{"formula": "ZrCu2Be3", "sg": "R3m", "xc": "r²SCAN", "density [g/cm³]": 5.79, "energy above competing phases [meV/atom]": 189, "cohesive energy [eV/atom]": 4.21, "states at Fermi level [per eV per atom]": 0.50}
{"formula": "LaPdAs", "sg": "P63/mmc, no. 194", "xc": "r²SCAN", "density [g/cm³]": 7.90, "energy above competing phases [meV/atom]": -51, "cohesive energy [eV/atom]": 5.03, "states at Fermi level [per eV per atom]": 0.12}
{"formula": "Li3Mg4Ge4", "sg": "P-43m", "xc": "r²SCAN", "density [g/cm³]": 2.78, "energy above competing phases [meV/atom]": 294, "cohesive energy [eV/atom]": 2.52, "states at Fermi level [per eV per atom]": 0.55}
{"formula": "Li3CrF6", "sg": "P-31m, no. 162", "xc": "r2SCAN+U", "density [g/cm³]": 2.74, "energy above competing phases [meV/atom]": 81}
{"formula": "Mn6Rh5Pt5Zn4", "sg": "P4/m", "xc": "PBE", "density [g/cm³]": 12.20, "energy above competing phases [meV/atom]": 32, "cohesive energy [eV/atom]": 4.59, "states at Fermi level [per eV per atom]": 0.75}
{"formula": "CsKCdO2", "sg": "Pnma, no. 62", "xc": "r²SCAN", "density [g/cm³]": 5.11, "energy above competing phases [meV/atom]": 37, "cohesive energy [eV/atom]": 2.89}
{"formula": "BaAlGeH", "sg": "P3m1", "xc": "r²SCAN", "density [g/cm³]": 4.59, "energy above competing phases [meV/atom]": -92, "cohesive energy [eV/atom]": 3.60}
{"formula": "CaF2-type NiSi2", "xc": "r²SCAN", "density [g/cm³]": 4.89, "energy above competing phases [meV/atom]": -30, "cohesive energy [eV/atom]": 5.01, "states at Fermi level [per eV per atom]": 0.27, "experiment": "density 4.859 g/cm³ (C1, X-ray)"}